{"compound": "fcc calcium", "space_group": "Fm-3m", "method": "r²SCAN", "energy of formation [eV/atom]": 0.0}
{"compound": "orthorhombic Ag2TaSbO6", "space_group": "Imm2", "method": "HSE06", "calculated least direct gap [eV]": 2.42}
{"compound": "cubic Cs4SrPu3O12", "space_group": "Im-3m", "method": "HSE06", "calculated least direct gap [eV]": 2.06}
{"compound": "monoclinic Ca2ScVO6", "space_group": "P21/c", "system": "at T = 300 K", "method": "r²SCAN", "lattice thermal conductivity within one 100 nm grain (a) [W/(m K)]": 3.0, "lattice thermal conductivity within one 100 nm grain (b) [W/(m K)]": 2.9, "lattice thermal conductivity within one 100 nm grain (c) [W/(m K)]": 3.0}
{"compound": "monoclinic SrPTe3", "space_group": "P21/c", "system": "vacancy on the phosphorus sublattice (V_P), in the growth environment that most promotes this defect", "method": "r2SCAN+rVV10 with HSE06 band edges", "formation energy with Fermi level in mid gap [eV]": 1.17}
{"compound": "Rh(001) on MoN(0001) (δ-MoN structure)", "method": "r2SCAN+rVV10", "work of separation [J/m²]": 3.94, "work of adhesion (at most twice the metal's surface energy) [J/m²]": 3.94, "contact angle [degrees]": 74, "spacing [Å]": 1.30}
{"compound": "tetragonal CaMn2C2", "space_group": "I4/mmm", "method": "r²SCAN", "volume [Å³/atom]": 12}
{"compound": "monoclinic BaLaAg2", "space_group": "P21/m", "method": "r²SCAN", "width of hyperbolic range [eV]": 0.00, "mean interband ε2 from 800 to 2500 nm": 33}
{"compound": "monoclinic RuIrSi2", "space_group": "Cm", "method": "r²SCAN", "resistivity times mean free path along worst axis [×10⁻¹⁶ Ω m²]": 31.1}
{"compound": "monoclinic FeSn2 (iron distannide)", "space_group": "C2/m", "method": "r2SCAN + SOC", "spin magnetisation [T]": 0.42}
{"compound": "alpha-SrGe(PO4)2", "system": "at T = 300 K", "method": "r²SCAN", "lattice thermal conductivity (a) [W/(m K)]": 2.3, "lattice thermal conductivity (b) [W/(m K)]": 4.8, "lattice thermal conductivity (c) [W/(m K)]": 2.8}
{"compound": "tetragonal Nb4VSi3", "space_group": "I4/mcm", "method": "r²SCAN", "volume [Å³/atom]": 15}